Calculated properties

When PbAlIO₆ (#149) (300 K) is calculated with r2SCAN meta-GGA, the lattice component of thermal conductivity (κl) is 5.3 W m⁻¹ K⁻¹, the kL (no isotope scattering) is 5.3 W m⁻¹ K⁻¹, the lattice contribution to the thermal conductivity with 100 nm grains is 4.1 W m⁻¹ K⁻¹, the phononic thermal diffusivity is 2.4 mm²/s, the constant-volume volumetric heat capacity ρc_v is 2.22 MJ/(m³ K) and the anharmonic phonon linewidth as a percentage of phonon frequency (weighted by heat capacity) is 1.2. We ran BEEF-vdW on TiZr₂S₂Se₄ (#12) and found that its E_form is -1.3 eV per atom. When YAuAl3 (I4mm) is calculated with r2SCAN meta-GGA, the worst-axis ρ0λ is 26.2 ×10⁻¹⁶ Ω m². We ran r2SCAN meta-GGA on intermetallic Nb₂WAl (#123) and found that its volume per atom is 17 Å³/atom. We ran r2SCAN meta-GGA on a (100) slab of intermetallic YCr₂Al₂₀ (#227) (4 Al termination above Al) and found that its work function is 4.3 eV. When Ba₇MnFe₆F₃₄ (barium manganese iron fluoride) (#12) is calculated with HSE06 hybrid DFT, the ion-clamped dielectric constant is 2.37, the refractive index is 1.54, the linear birefringence is 0.009, the below-gap reflectance is 0.045 and the electronic part of the polarisability (αel) is 54.9 Å³ per formula unit. We ran HSE06 + spin-orbit coupling on holes in LaLuO3 (R-3) and found that its S (600 K, doping 1e+18 cm⁻³) is 776 μV/K, its S (600 K, doping 1e+19 cm⁻³) is 577 μV/K, its S (600 K, doping 1e+20 cm⁻³) is 380 μV/K and its S (600 K, doping 1e+21 cm⁻³) is 185 μV/K. When MoWTe₄ (molybdenum tungsten telluride) (#31) is calculated with rVV10, the density of states within about 0.4 eV of the Fermi energy is 0.326 states/eV per atom and the energy relative to the composition-weighted average of MoTe₂ and WTe₂ in their P21/m forms is -0.006 meV per atom. We ran r2SCAN+U shifted to the HSE06 gap on FrCo(SO₄)₂ (#2) and found that its computed blueshift of the absorption onset from the bandgap is 0.03 eV, its direct absorption edge (α = 10 μm⁻¹) is 2.87 eV, its direct absorption coefficient at 589 nm is 0.00 per μm and its theoretical maximum power conversion efficiency of a 0.5 μm thick solar cell from direct absorption is 8.2 %. We ran HSE06 hybrid DFT on YNiC2 (Amm2) and found that its volume per atom is 12 Å³/atom. When MgMn₂Se₃ (magnesium manganese selenide) (#71) is calculated with r2SCAN meta-GGA, the hole effective mass along the b axis is 0.31 mₑ, the hole effective mass along the a axis is 0.90 mₑ and the hole effective mass along the c axis is 1.2 mₑ. When weberite-type Ag₂MgCrF₇ is calculated with HSE06 hybrid DFT, the ion-clamped dielectric constant is 2.46, the refractive index is 1.57, the linear birefringence is 0.011, the below-gap reflectance is 0.049 and the electronic part of the polarisability (αel) is 11.2 Å³ per formula unit. When Mg4FeO5 (P-1) is calculated with r2SCAN+U, the distance between the nearest iron and oxygen atoms is 2.06 Å and the distance between the nearest magnesium and oxygen atoms is 2.09 Å. We ran r2SCAN meta-GGA on intermetallic CoNiCuSn₂ (#156) (biaxial ε∥ = -1%, (11-20) plane) and found that its volume per atom is 15 Å³/atom. When BaBi2O4 (C2/m) (+2.4% biaxial strain in the (100) plane, other dimensions held) is calculated with rVV10, the lowest ω_opt(Γ) (< 0 if imaginary) is 38.06 cm⁻¹. When AgHgAl₂SbTe₃ (#25) is calculated with r2SCAN meta-GGA, the ρ_calc is 5.72 g/cc, the E_compound − E_competing phases is 42 meV per atom and the cohesive energy (E_coh) is 2.80 eV per atom.